PET-MAD-S 1.6 (machine-learned potential) run on InGa2B2P5 [R3m] finished: volume = 17.6 Å³ per atom